Simulation summary

CaCuP4O12 in C2/c was studied in r²SCAN, where its formation energy from the elements equals -2.34 eV atom⁻¹.
Within r²SCAN, Co2BeSi in P4/mmm (elements: metals) is found to have a lowest energy change on exchanging the positions of two dissimilar atoms of -0.34 eV.
Within r²SCAN+rVV10, RbNaIn2Br6 in R3 is found to have an average volume per atom of 34.3 Å^3/atom.
The (10-10) surface of MnSe in P63mc (7.2 Å film) was studied in HSE (remark: not the ground state), where its surface energy equals 0.40 J/m2.
Within r²SCAN, Al2CoTa3C in Fd-3m is found to have an ε″ (interband, 0.5 eV) of 66, an ε″ (interband, 0.75 eV) of 62, an ε″ (interband, 1 eV) of 38, an ε″ (interband, 1.25 eV) of 23, an ε″ (interband, 1.5 eV) of 26 and an ε″ (interband, 2 eV) of 24.
Within r²SCAN+rVV10, P-31m Ta2N(0001) covered by Fm-3m Ag(111) is found to have a work of interfacial separation of 3.24 J/m2, a shortest film–substrate distance of 2.70 Å and a contact potential difference V_CPD of -0.46 eV.
Within r²SCAN, Cu3ZrY in Cmcm is found to have an average volume per atom of 17.8 Å^3/atom.
Within HSE, a Si_Al-B_Al pair in AlN is found to have a double donor level (+1/+2) above Ev of 0.16 eV, a double donor level (+1/+2) below Ec of 5.44 eV, a donor level (0/+1) above Ev of 4.96 eV, a donor level (0/+1) below Ec of 0.64 eV, an acceptor level (-1/0) above Ev of 5.15 eV and an acceptor level (-1/0) below Ec of 0.45 eV.
Na2KP in Pmmn was studied in TASK (remark: doubtful), where its harmonic average of the effective mass of holes over crystal directions equals 1.098 m_0.
Within r²SCAN, AgCuPd2Mg4 in R-3m is found to have an unsigned quadrupole coupling constant (QCC) of Cu of 0.393 MHz, a highest Cu NQR frequency of 0.196 MHz, an electric field gradient Vzz at Ag of -0.22 ×10²¹ V/m² and a ηQ(Ag) of 0.00.
Cs2Tl2ZnF6 in C2/m was studied in r²SCAN, where its formation energy from the elements equals -2.41 eV atom⁻¹.
Within MS0, Ti2MgN in C2/m (on the lattice of MgZr2N) (remark: doubtful) is found to have a calculated energy gap of 0.00 eV.